First-principles data

BaSrInNbO6 (F-43m) was studied in DFT-r2SCAN (remark: signs depend on the cell's orientation), where its SHG coefficient d14 equals -0.33 pm/V. Within DFT-r2SCAN, LaGa3(BO3)4 (R32, #155) (remark: signs depend on the cell's orientation) is found to have a SHG coefficient d11 of 1.85 pm/V. Within DFT-r2SCAN, ZnGa2Se2S2 (P1, #1) (remark: signs depend on the cell's orientation) is found to have a SHG coefficient d14 of -24.4 pm/V, a SHG coefficient d23 of -4.13 pm/V, a SHG coefficient d32 of 2.41 pm/V, a SHG coefficient d22 of -2.35 pm/V, a SHG coefficient d11 of -1.84 pm/V and a SHG coefficient d33 of 1.24 pm/V. K3TaF8 (P6_3mc, #186) was studied in DFT-r2SCAN (remark: signs depend on the cell's orientation), where its SHG coefficient d33 equals 0.23 pm/V and its SHG coefficient d31 equals -0.07 pm/V. Within DFT-r2SCAN, Cd4OS3 (Pmn21) (remark: signs depend on the cell's orientation) is found to have a SHG coefficient d33 of 0.99 pm/V, a SHG coefficient d32 of 0.10 pm/V and a SHG coefficient d31 of -0.04 pm/V. Within DFT-r2SCAN, luzonite-type Ga3AlAs4 (remark: signs depend on the cell's orientation) is found to have a SHG coefficient d14 of 78.0 pm/V. CaAlSiH (P3m1, #156) was studied in DFT-r2SCAN (remark: signs depend on the cell's orientation), where its SHG coefficient d33 equals 281 pm/V, its SHG coefficient d31 equals 48.5 pm/V and its SHG coefficient d22 equals 16.4 pm/V. Within DFT-r2SCAN, C4H8ClLiO2 (P2_12_12_1, #19) (remark: signs depend on the cell's orientation) is found to have a SHG coefficient d14 of 0.03 pm/V. YAB (YAl3(BO3)4) (R32, #155) was studied in DFT-r2SCAN (remark: signs depend on the cell's orientation), where its SHG coefficient d11 equals -1.85 pm/V. Within DFT-r2SCAN, Cu4TiTe4 (I-42m, #121) (remark: signs depend on the cell's orientation) is found to have a SHG coefficient d14 of -148 pm/V. CaZrSi2O7 (C2) was studied in DFT-r2SCAN (remark: signs depend on the cell's orientation), where its SHG coefficient d22 equals -1.36 pm/V, its SHG coefficient d14 equals -1.29 pm/V, its SHG coefficient d23 equals 0.83 pm/V and its SHG coefficient d16 equals 0.14 pm/V. cubic Na3SbSe4 was studied in DFT-r2SCAN (remark: signs depend on the cell's orientation), where its SHG coefficient d14 equals 33.2 pm/V. Within DFT-r2SCAN, Zn3Ga2Se6 (R3) (remark: signs depend on the cell's orientation) is found to have a SHG coefficient d33 of 39.2 pm/V, a SHG coefficient d31 of -11.3 pm/V, a SHG coefficient d11 of 5.08 pm/V and a SHG coefficient d22 of 0.06 pm/V. BaV2F12 (C2) was studied in DFT-r2SCAN (remark: signs depend on the cell's orientation), where its SHG coefficient d22 equals 0.75 pm/V, its SHG coefficient d14 equals -0.48 pm/V, its SHG coefficient d16 equals -0.35 pm/V and its SHG coefficient d23 equals -0.02 pm/V. Cu2MgSiSe3S (Cm) was studied in DFT-r2SCAN (remark: signs depend on the cell's orientation), where its SHG coefficient d32 equals 10.9 pm/V, its SHG coefficient d31 equals -8.08 pm/V, its SHG coefficient d33 equals 5.45 pm/V, its SHG coefficient d11 equals 1.50 pm/V, its SHG coefficient d12 equals -0.74 pm/V and its SHG coefficient d13 equals -0.61 pm/V. La2AgAlS5 (Cmc2_1, #36) was studied in DFT-r2SCAN (remark: signs depend on the cell's orientation), where its SHG coefficient d32 equals -8.59 pm/V, its SHG coefficient d31 equals 0.57 pm/V and its SHG coefficient d33 equals 0.16 pm/V.